Crystal & Space group & Case & Theory & Remark & Result & experiment \\
\hline
LaHf$_2$TaC$_2$N$_2$ & R$\bar{3}$m, rhombohedral & - & r2SCAN meta-GGA & - & formation energy -1.3 eV per atom & - \\
InCSO$_3$F$_3$ & P$\bar{1}$, triclinic & - & r2SCAN+rVV10 & - & electrons per atom (filled shells, In 5s) 1.9; band centre from the valence band top (filled shells, In 5s) -0.90 eV; electrons per atom (filled shells, In 5p) 0.5; band centre from the valence band top (filled shells, In 5p) -3.94 eV; electrons per atom (filled shells, C 2p) 1.5; band centre from the valence band top (filled shells, C 2p) -9.07 eV & - \\
Cu$_2$MnSbO$_4$ & P$\bar{3}$m1, trigonal & - & r2SCAN+U & - & quadrupole coupling size (Mn) 33.4 MHz; highest NQR line (Mn) 10.0 MHz; field gradient Vzz (Sb) 4.86 ×10²¹ V/m²; field gradient's asymmetry (Sb) 0.00; quadrupole coupling size (Sb) 63.8 MHz; highest NQR line (Sb) 19.1 MHz & - \\
Mn$_2$InO$_5$ & Pbam, orthorhombic & - & r2SCAN+U & - & elastic constant (C44) 57.0 GPa; elastic constant (C55) 77.9 GPa; elastic constant (C66) 74.8 GPa & - \\
CeRh$_2$Si & Cmcm, orthorhombic & - & r2SCAN meta-GGA & - & absorption of a small sphere in water (400 to 700 nm) 13 μm²/μm³; absorption of a small sphere in water (700 to 1350 nm) 4.6 μm²/μm³ & - \\
BaCa6 & R-3 & (10-10) surface, 14.2 Å film & optPBE-vdW & - & work function 2.8 eV & - \\
Au4LaMgSn2 & R-3m, #166 & - & r2SCAN meta-GGA & metallic, and in good metals electrons carry most of the heat & bulk over shear modulus 6.94; longitudinal sound speed 2.89 km/s; transverse sound speed 1.00 km/s; mean sound speed 1.14 km/s; Debye temperature 122 K; minimum lattice thermal conductivity 0.35 W/(m K) & - \\
Rh$_2$ZrIn & I4/mmm, tetragonal & - & r2SCAN meta-GGA & - & interband ε2 (3 eV) 19; interband ε2 (5 eV) 11 & - \\
amorphous 55.7In$_2$O$_3$·18.3Ga$_2$O$_3$·26.1SnO$_2$ & - & - & r2SCAN+rVV10 & a learned potential made the glass & density 6.509 g/cm³; Young's modulus 110.549 GPa; mean coordination of the cations 5.442; mean bond length 2.097 Å; formation energy -1.823 eV/atom & - \\
Ca$_2$CuFeO$_3$S & P4/nmm, tetragonal & - & r2SCAN meta-GGA & - & elastic constant (C11) 187 GPa; elastic constant (C12) 93.1 GPa; elastic constant (C13) 69.5 GPa; elastic constant (C33) 154 GPa; elastic constant (C44) 52.9 GPa; elastic constant (C66) 69.5 GPa & - \\
LiMnTiF$_6$ & P321, trigonal & - & r2SCAN+U & has imaginary modes & most imaginary phonon frequency -19 cm-1; highest phonon frequency 618 cm-1; highest longitudinal phonon frequency at gamma 618 cm-1 & - \\
SrIrO$_6$I & P312, trigonal & - & rMGGAC & - & mean electron effective mass 0.94 electron masses & - \\
ZrFeCo & Imma & - & r2SCAN meta-GGA & - & mean energy of a set of vacancies 2.15 eV & - \\
Sc2CoGaC & P4/mmm & - & r2SCAN meta-GGA & - & mean spins with what they induce (Co) 1.9 μB & - \\
CsKRe$_2$O$_8$ & R$\bar{3}$m, rhombohedral & - & r2SCAN meta-GGA & - & mean Bader charge (Cs) 0.94 e; mean Bader charge (K) 0.90 e; mean Bader charge (Re) 2.90 e; mean Bader charge (O) -0.95 e & - \\
CdZnTe$_2$ & P3m1, trigonal & Cd interstitial & r2SCAN+rVV10 with HSE06 band edges & further charges may be stable & emission width at 300 K (electron capture at charge +2) 0.21 eV & - \\
CaYIrGe2 & C2/m & - & r2SCAN meta-GGA & metallic, and in good metals electrons carry most of the heat & bulk over shear modulus 2.18; longitudinal sound speed 4.41 km/s; transverse sound speed 2.36 km/s; mean sound speed 2.63 km/s; Debye temperature 283 K; minimum lattice thermal conductivity 0.66 W/(m K) & - \\
CaIrSn & P4/nmm & at 1.5 GPa & r2SCAN meta-GGA & - & lowest optical phonon at the zone centre (negative if imaginary) 89.11 cm⁻¹ & - \\
β-Ga2O3 & C2/m & interstitial O next to interstitial O & HSE06 hybrid DFT & shallow levels aren't counted & highest stable charge 2 e & - \\
ferroelectric (NH$_4$)$_2$SO$_4$ & - & - & HSE06 hybrid DFT & - & calculated band gap 7.3 eV & - \\
Pd$_6$Au$_5$In & Cmmm, orthorhombic & - & r2SCAN meta-GGA & - & absorption of a small sphere in water (400 to 700 nm) 20 μm²/μm³; absorption of a small sphere in water (700 to 1350 nm) 5.1 μm²/μm³ & - \\
LiSH & Pmc2$_1$, orthorhombic & - & HSE06 hybrid DFT & - & calculated least direct gap 4.70 eV; calculated band gap with spin-orbit coupling 4.70 eV & - \\
Ba$_2$CuAu$_6$Bi & C2/m, monoclinic & - & r2SCAN meta-GGA & - & unscreened plasma energy of free electrons 3.22 eV; least unscreened plasma energy over polarisations 2.11 eV; lowest plasmon 9.04 eV; plasmonic quality −ε1/ε2 at 633 nm 0.41; sunlight absorbed by an opaque piece 41 %; daylight through a 10 nm film 31 % & - \\
RaCe$_2$Mn$_2$O$_7$ & I4/mmm, tetragonal & - & r2SCAN+U & - & plasma frequency 1.55 eV; rms Fermi velocity 2.38 ×10⁵ m/s; resistivity times mean free path 61.8 ×10⁻¹⁶ Ω m²; lowest plasma frequency 0.60 eV; highest plasma frequency 1.85 eV; resistivity times mean free path along best axis 47.2 ×10⁻¹⁶ Ω m² & - \\
ushkovite (MgFe$_2$(PO$_4$)$_2$(OH)$_2$·8H$_2$O) & - & - & r2SCAN+U & - & shear modulus 30.7 GPa; Young's modulus 77.6 GPa; Poisson ratio 0.26; density 2.39 g/cm³; hydrostatic bulk modulus 52.7 GPa; universal anisotropy index 0.62 & density 2.38 g/cm³ (ushkovite) \\
La$_2$Ni$_2$GeSi & P4mm, tetragonal & - & r2SCAN meta-GGA & - & electrons per atom (filled shells, La 5d) 2.3; band centre from the Fermi level (filled shells, La 5d) -2.22 eV; electrons per atom (filled shells, La 4f) 0.2; band centre from the Fermi level (filled shells, La 4f) -1.96 eV; electrons per atom (filled shells, Ni 3d) 8.8; band centre from the Fermi level (filled shells, Ni 3d) -2.08 eV & - \\
LaScGeN$_2$O$_2$ & P3m1, trigonal & - & RPA@r2SCAN & - & formation energy -1.7 eV per atom & - \\
HfNb$_2$C$_3$ & Immm, orthorhombic & - & r2SCAN meta-GGA & - & width of hyperbolic range 0.00 eV; mean interband ε2 from 800 to 2500 nm 20 & - \\
Ta$_4$ZnGaC$_2$ & P$\bar{6}$m2, hexagonal & Sn atom occupying a Ga lattice site, 1/4 substitution & r2SCAN+rVV10 & - & density of states within about 0.4 eV of the Fermi level 0.367 states/eV per atom & - \\
C$_7$H$_7$NO$_5$S & P$\bar{1}$, triclinic & - & r2SCAN+rVV10 & - & quadrupole coupling size (S) 15.0 MHz; highest NQR line (S) 7.54 MHz & - \\
Sn2Ge13Si & P3m1 & - & r2SCAN meta-GGA & - & calculated band gap 0.0 eV & - \\
BaMgAuAg & R3m, rhombohedral & - & MACE-MPA-0 (machine-learned potential) & - & formation energy -0.5 eV per atom & - \\